Computed values

| Crystal | Symmetry | System | Method | Remark | Result |
|---|---|---|---|---|---|
| PbGeSn2S2Se2 | P4/mmm | 1:1 superlattice | PBE | - | formation enthalpy -0.36 eV per atom |
| L10 PtPd | - | -1% biaxial strain parallel to (001) | vdW-DF-C09 | without LO-TO splitting | highest-frequency Γ mode without LO–TO splitting 213 cm^-1 |
| ScYGaN3 | P3m1 | - | PET-OMat-S+D3(BJ) (machine-learned potential) | - | lowest optical phonon frequency at Γ (imaginary shown as negative) 90.15 cm^-1 |
| BiSb3Se3Te3 | Cm | sheet, 2 layers | PBE+D3(BJ) | - | cleavage energy 0.43 J m-2 |